Simulation summary

Conduction-band electrons in orthorhombic ruthenium diboride in Pmmn, No. 59 was studied in HSE06 + SOC, where its absolute Seebeck coefficient S(T = 900 K) at doping level N = 1e+18 cm⁻³ equals 2 μV/K, its absolute Seebeck coefficient S(T = 900 K) at doping level N = 1e+19 cm⁻³ equals 2 μV/K, its absolute Seebeck coefficient S(T = 900 K) at doping level N = 1e+20 cm⁻³ equals 2 μV/K and its absolute Seebeck coefficient S(T = 900 K) at doping level N = 1e+21 cm⁻³ equals 0 μV/K. trigonal La3BiS2 in P-3m1, No. 164 was studied in r2SCAN+rVV10, where its N(EF) with SOC equals 0.44 per eV per atom. Tm on In's site in Sc3In3ZrSe8 in R-3m (in the growth that favours it most) was studied in r2SCAN+rVV10 with HSE06 band edges (remark: further charges may be stable), where its defect formation energy E^f for a mid-gap Fermi level equals 2.05 eV. Within r2SCAN meta-GGA, Sc2Ni9Al in P4/mmm is found to have a Re εr at 633 nm wavelength of -5.5 and an imaginary dielectric function ε2(633 nm) of 34.